Simulation summary

According to PBEsol+DMFT, V4N (Pm-3m) (-1% biaxial strain in the (110) plane) has an electronic specific heat coefficient of 21.320 mJ/(mol K²).
According to PBEsol+DMFT, TiCuAl2 (P4/mmm) has an electronic specific heat coefficient of 6.728 mJ/(mol K²).
At the PBEsol+DMFT level, CoPt2Cu3 (Cmcm) shows an electronic specific heat coefficient of 37.992 mJ/(mol K²).
According to PBEsol+DMFT, Ta2RhAuCo2Cd2 (P-4m2) (+2% biaxial strain in the (110) plane) has an electronic specific heat coefficient of 31.232 mJ/(mol K²).
According to PBEsol+DMFT, YCoRuP2 (F222) has an electronic specific heat coefficient of 7.235 mJ/(mol K²).
According to PBEsol+DMFT, L12 Ni3Pd (Pm-3m) has an electronic specific heat coefficient of 107.80 mJ/(mol K²).
At the PBEsol+DMFT level, Ti3RhCo4Ir4 (P2/m) shows an electronic specific heat coefficient of 48.79 mJ/(mol K²).
According to PBEsol+DMFT, the (001) surface of V2Ni3 (Cmcm) (8.2 Å film) has an electronic specific heat coefficient of 29.035 mJ/(mol K²).
According to PBEsol+DMFT, Y2NiAl4Ge2 (I4/mmm) (-3.6% biaxial strain in the (110) plane) has an electronic specific heat coefficient of 8.307 mJ/(mol K²).
At the PBEsol+DMFT level, Mg4RhAu (P4/mmm) shows an electronic specific heat coefficient of 3.762 mJ/(mol K²).
According to PBEsol+DMFT, Cu8Co (I4/mmm) has an electronic specific heat coefficient of 64.863 mJ/(mol K²).
According to PBEsol+DMFT, Y3Rh2PtIn3 (P-62m) has an electronic specific heat coefficient of 11.907 mJ/(mol K²).
At the PBEsol+DMFT level, Zr5RuAl4 (P4/mmm) shows an electronic specific heat coefficient of 19.63 mJ/(mol K²).
According to PBEsol+DMFT, RuNiCu5Al (Pmm2) (at 8 GPa) has an electronic specific heat coefficient of 19.720 mJ/(mol K²).
At the PBEsol+DMFT level, TaTi2 (Fd-3m) shows an electronic specific heat coefficient of 23.448 mJ/(mol K²).
According to PBEsol+DMFT, L12 Pd3Sn (Pm-3m) has an electronic specific heat coefficient of 1.556 mJ/(mol K²).